| crystal | symmetry | system | method | remark | result |
|---|---|---|---|---|---|
| amorphous B0.6Ta0.4O1.9 on 4H-SiC | - | - | dielectric-dependent PBE0 | a learned potential made the glass | calculated energy gap of the insulator 6.771 eV |
| monoclinic ordered Ga$_{0.6}$Al$_{0.4}$P$_{0.4}$As$_{0.6}$ | Cm | substitutional Si on the Al site (Si$_{\mathrm{Al}}$) (site 2 of 2), substitution level 1/6 | r2SCAN | - | substitution energy 2.2 eV |